Computed values

- CdMgS<sub>2</sub> (space group P-4m2, no. 115): DFT-r2SCAN total magnetization 0.00 μB per formula unit
- KMnO2 (space group Cmc21): r2SCAN+U+rVV10 net magnetic moment 0.00 μB per formula unit
- YbTlF<sub>3</sub> (space group Pm-3m, no. 221): r2SCAN+rVV10 (remark: the magnetic order is undecided) net magnetic moment 0.31 μB/formula unit
- Cu12Zn6ZrGe5Se24 (space group C2): DFT-HSE06 total spin moment per formula unit 0.00 μB
- L12 FePt<sub>3</sub>: SCAN (remark: not the ground state) magnetic moment per formula unit 4.77 μB
- RhThGe (space group Pnma, no. 62): DFT-r2SCAN total magnetic moment per formula unit 0.00 μB
- Zr3Os (space group Fm-3m): DFT-PBE total spin moment 0.00 μB/formula unit
- Mn<sub>7</sub>Y<sub>8</sub>NaO<sub>24</sub> (space group P-1, no. 2): r2SCAN+U total magnetic moment per formula unit 26.0 μB
- Rh<sub>12</sub>Mn<sub>2</sub>CrTi (space group I4/mmm, no. 139): DFT-r2SCAN (remark: another spin order may be lower) net magnetic moment 8.44 μB per formula unit
- Fe<sub>2</sub>Ba<sub>2</sub>OS<sub>2</sub>F<sub>2</sub> (space group I4/mmm, no. 139): DFT-r2SCAN total spin moment 0.00 μB/formula unit
- AgCu<sub>2</sub>F<sub>3</sub> (space group P-3m1, no. 164): DFT-PBEsol magnetic moment 0.35 μB/formula unit
- W<sub>4</sub>Sb<sub>2</sub>Se<sub>11</sub> (space group P1, no. 1): optB86b-vdW net magnetic moment 0.00 μB/formula unit
- Pd<sub>4</sub>Ca<sub>2</sub>GeAs (space group Pmn2<sub>1</sub>, no. 31): DFT-PBEsol total spin moment 0.00 μB/formula unit
- V2NiB (space group I-4): DFT-PBE total magnetic moment per formula unit 0.02 μB
- IrCo<sub>3</sub>Ta<sub>2</sub> (space group R-3m, no. 166): DFT-r2SCAN (remark: another spin order may be lower) total spin moment 4.60 μB per formula unit
- Pt<sub>4</sub>La<sub>3</sub> (space group R-3, no. 148): DFT-r2SCAN net magnetic moment 0.00 μB/formula unit